r²SCAN+rVV10 with HSE06 band edges gives TiN(001) on a Sr-terminated SrHfO3(101) substrate an electron barrier of 0.988 eV. r²SCAN+rVV10 with HSE06 band edges gives orthorhombic SrRuO3(010) on a tetragonal Hg2GeSe4(001) substrate (remark: this method failed a lab check: a barrier's change between two metals on one substrate) an electron barrier of -0.05 eV and a hole barrier of 1.17 eV. DFT-r2SCAN gives Mo_Co at the CoSi2(001)/Si(001) interface with 0.5 ML Co (1.69 × 10¹⁴ atoms per square centimeter) (remark: another sort of site lies lower; a lone dopant may differ; an idealized interface; this method failed its lab check) an electron barrier of 0.44 eV and a hole barrier of 0.34 eV. r²SCAN+rVV10 with HSE06 band edges gives Sn(100) on an YPO4(100) substrate an electron barrier of 3.50 eV. r²SCAN with hybrid band edges gives amorphous Zr0.9Ga0.1O1.95 on GaN (remark: a learned potential made the glass; this method failed a lab check: barrier for electrons) an electron barrier of 1.429 eV. r²SCAN with HSE06 band edges predicts that the MgB2–6H-SiC(000-1) interface (remark: this method failed its lab check) has an electron barrier of 1.54 eV and a hole barrier of 1.37 eV.